DFT results

N12 run on KCdIrH6 (F-43m) finished: unit-cell volume (Z = 4) = 377.6 Å³